According to r²SCAN+U shifted to the HSE06 gap, SrCrO3 (space group P4/mbm) has a refractive index at long wavelengths of 2.60, an electronic permittivity of 6.75, a refractive index at 589 nm of 3.08, an onset of direct absorption at 1 per μm of 2.45 eV, a calculated onset above band gap of 0.35 eV and an onset of direct absorption at 10 per μm of 2.60 eV.
According to r²SCAN shifted to the HSE06 gap, BaBiRuO6 (space group P312, trigonal) has a calculated onset above band gap of 0.06 eV, an onset of direct absorption at 10 per μm of 2.23 eV, a direct absorption at 589 nm of 0.00 per μm and an efficiency of an ideal solar cell 0.5 μm thick by direct absorption of 18.4 %.
According to DFT (r2SCAN), SrLaZnRuO6 (space group Pc, monoclinic) (T = 600 K) has a lattice thermal conductivity (a) of 1.9 W/(m K), a lattice thermal conductivity (b) of 1.6 W/(m K) and a lattice thermal conductivity (c) of 2.0 W/(m K).
According to r²SCAN+U shifted to the HSE06 gap, MnGaF5 (space group Immm, orthorhombic) has an onset of direct absorption at 1 per μm of 6.09 eV, a calculated onset above band gap of 1.19 eV, an onset of direct absorption at 10 per μm of 8.21 eV, a direct absorption at 589 nm of 0.00 per μm and an efficiency of an ideal solar cell 0.5 μm thick by direct absorption of 0.0 %.
According to DFT (r2SCAN), MgCdGe2P4 (space group I-4, tetragonal) (T = 600 K) has a cubic forces at classical thermal displacements percent of harmonic of 24, a four phonon percent of heat carrying phonons scattering of 16 and a tunnelling percent of conductivity of 2.
At the DFT (LDA) level, AgAlSiS4 (space group I-4, tetragonal) shows a hole mass (harmonic mean over directions) of 1.408 m_e, a shear modulus (Hill average) of 22.26 GPa, a Young's modulus (Hill average) of 57.76 GPa, an elastic constant C11 of 68.18 GPa and an elastic constant C12 of 24.99 GPa.
At the r²SCAN+rVV10 level, Rb2AgYCl6 (space group P2_1/c, monoclinic) shows a band centre from the valence band top (filled shells, Cl 3p) of -2.25 eV.
At the DFT (r2SCAN) level, LaY4Rh5 (space group P4/mmm, tetragonal) shows a permittivity at 633 nm (ε1) of -4.3 and a permittivity at 633 nm (ε2) of 11.
According to r²SCAN+rVV10 with HSE06 band edges, the Th(K) defect in K2ThSeS2 (space group C2/m, monoclinic) (Wyckoff 2d, x = 0, y = 0.5, z = 0.5, most favourable chemical potentials for this defect) has a formation energy with Fermi level at valence band top (charge +3) of -6.77 eV, a formation energy with Fermi level at valence band top (charge +2) of -4.34 eV, a formation energy with Fermi level at valence band top (charge +1) of -1.54 eV, a formation energy with Fermi level at valence band top (charge 0) of 1.54 eV, a formation energy with Fermi level at valence band top (charge -1) of 5.00 eV and a formation energy with Fermi level at valence band top (charge -2) of 8.74 eV.
At the hybrid DFT (HSE06) level, MgHg4STe4 (space group Imm2) shows a calculated smallest direct gap of 0.310 eV and a hole mass (harmonic mean over directions) of 0.088 m_e.
According to r²SCAN with spin–orbit coupling, Ag3SiP7 (space group P2_1/m, monoclinic) (remark: The undoped crystal's own electrons and holes change the coefficient by 10 μV/K or more up to 10¹⁸ per cm³ at 600 K and up to 10¹⁹ at 900 K, and the second set's often at heavier doping and lower temperature too. Those values hang on the gap, and on giving electrons and holes the same relaxation time. r2SCAN usually makes a gap too narrow. HSE06 gives these bands a gap of 0.96 eV) has a undoped conductivity over relaxation time (best conducting, 300 K) of 3.3e-05 ×10¹⁸ per Ω m s, a undoped conductivity over relaxation time (best conducting, 600 K) of 0.029 ×10¹⁸ per Ω m s, a undoped conductivity over relaxation time (best conducting, 900 K) of 0.35 ×10¹⁸ per Ω m s, a undoped conductivity over relaxation time (second, 300 K) of 2.9e-05 ×10¹⁸ per Ω m s, a undoped conductivity over relaxation time (second, 600 K) of 0.024 ×10¹⁸ per Ω m s and a undoped conductivity over relaxation time (second, 900 K) of 0.27 ×10¹⁸ per Ω m s.
According to hybrid DFT (HSE06), the S(O) defect in amorphous AlHfO (atomic ratio Al:Hf:O = 25:12.5:62.5) (site-to-site average) (remark: this method failed its lab check; a learned potential made the glass; the carrier often lies away from the defect) has a transition level above valence band (0/-1) of 5.34 eV and a transition level below conduction band (0/-1) of 0.39 eV.
At the r²SCAN with spin–orbit coupling level, p-type transport in HP-potassium triborate (remark: The holes are so heavy that they may hop rather than move in bands, which the calculation assumes) shows a Seebeck coefficient at 900 K (doping 1e+18 per cm³) of 784 μV/K, a Seebeck coefficient at 900 K (doping 1e+19 per cm³) of 586 μV/K, a Seebeck coefficient at 900 K (doping 1e+20 per cm³) of 387 μV/K and a Seebeck coefficient at 900 K (doping 1e+21 per cm³) of 187 μV/K.
At the r²SCAN+U level, FeGaIrO6 (space group P-31c) (at 600 K) shows a lattice thermal conductivity (a) of 3.2 W/(m K), a lattice thermal conductivity (b) of 3.2 W/(m K) and a lattice thermal conductivity (c) of 2.8 W/(m K).
As measured, unstrained MnAl (τ (L1_0), P4/mmm) has a density of 5.2 g/cm³. At the DFT (r2SCAN) level, MnAl (manganese aluminum) (space group Pm-3m, cubic) (ε_biax = +1.6% in the (110) plane) shows a density of 4.737 g/cm³, a mean distance to the nearest neighbour of 2.633 Å, a shortest distance from Al to its first shell of neighbours of 2.633 Å, a longest distance from Al to its first shell of neighbours of 2.672 Å and a strain normal to the (110) plane of -0.651 %.
At the hybrid DFT (HSE06) level, Y2SnF8 (space group C2/m, monoclinic) shows an electronic permittivity of 2.81, a refractive index of 1.68, a birefringence of 0.059, a reflectance below the gap of 0.064 and an electronic polarisability of 12.8 Å³ per formula unit.